DFT results

[DFT (r2SCAN)] YNi2Ge2 (space group I4/mmm): shortest Ni–Ge distance = 2.34 Å, shortest Y–Ge distance = 3.13 Å
[r²SCAN+U+rVV10] Rb2NaCu2Br6 (space group C2/m): net magnetic moment μ = 0.09 μB per atom
[DFT (r2SCAN)] Na3WO4F (space group Pnma): m_h* (∥ a) = 1.9 m_0, hole effective mass along [001] = 41 m_0
[hybrid DFT (HSE06)] RbPd2H (space group Fd-3m): calculated bandgap energy = 1.21 eV
[DFT (r2SCAN)] Sr3Pd2Sn9 (space group Immm): mean Sr Bader volume = 20.7 Å^3, mean Pd Bader volume = 22.9 Å^3, mean Sn Bader volume = 30.2 Å^3
[hybrid DFT (HSE06)] TiTaO3F3 (space group R3): calculated bandgap energy = 4.45 eV
[r²SCAN with HSE06 band edges] Ga5As3S3 (space group Pmm2), C_As, site 1c at 0.5 0 0.26, in the growth that favours it most: ΔE_f(q = 0) with the Fermi energy at the VBM = 2.42 eV, ΔE_f(q = -1) with the Fermi energy at the VBM = 2.45 eV
[r²SCAN+rVV10] CeAcN2I (space group P21/m): m*_h,b = 0.90 m_0, m_h* (2° from c) = 2.5 m_0
[BLYP] NaAlSe2 (space group C2/c): ΔH_f = -1.27 eV per atom
[r²SCAN+rVV10] Sr2GeCl6 (space group P21/c): ΔH_f = -2.23 eV per atom
[DFT (r2SCAN)] Ba2Ni5Ge4 (space group C2/m): Ba 5p orbital occupancy per atom = 6.0, centroid of the occupied Ba 5p PDOS (E_F = 0) = -13.78 eV, Ni 3d orbital occupancy per atom = 8.9, centroid of the occupied Ni 3d PDOS (E_F = 0) = -2.06 eV, Ge 4s orbital occupancy per atom = 1.6, centroid of the occupied Ge 4s PDOS (E_F = 0) = -8.91 eV
[DFT (r2SCAN)] Y2CrAgC (space group P4/mmm): (ρλ)_max (worst transport axis) = 28.3 ×10⁻¹⁶ Ω m², degree of spin polarization of the current = 14 %
[r²SCAN+rVV10 with HSE06 band edges] Au(SeO3)Cl (space group P-1), H_i, in equilibrium with the phases into which the crystal would decompose: ΔE_f(q = +1) with the Fermi energy at the VBM = -0.96 eV, ΔE_f(q = 0) with the Fermi energy at the VBM = 0.94 eV
[DFT (r2SCAN)] W2CrAl (space group Immm): W 5d contribution to N(E_F) in states per eV per W atom = 0.33, Cr 3d contribution to N(E_F) in states per eV per Cr atom = 0.26, Al 3p contribution to N(E_F) in states per eV per Al atom = 0.053
[r²SCAN + SOC] MgCdSn2P4 (space group I-4), negative charge carriers (e⁻): max. power factor/τ (Seebeck magnitude ≥ 100 μV/K, T = 300 K) = 1.4 ×10¹⁰ W/(m K² s)
[r²SCAN+rVV10] MgPuBr6 (space group P-31m): energy offset ΔE to the next same-spin valence band = 0.00 eV